First-principles data

| crystal | symmetry | theory | remark | result |
|---|---|---|---|---|
| FeMn4Ge3 | P4/mmm | r²SCAN | doubtful | unit cell volume 114.5 Å³; number of formula units Z 1 |
| ringwoodite (Mg2SiO4) | - | MS2 | - | volume of the unit cell (56 atoms) 521.7 Å³; volume per atom 9.316 Å³ |
| Cu5Zn2Ga2 | C2/m | r²SCAN | - | cell volume (Z = 2) 236.9 Å³; volume per atom 13.16 Å³ |
| Rb2TlAs | Amm2 | r²SCAN | - | unit cell volume 320.3 Å³; number of formula units Z 2; volume per atom 40.04 Å³ |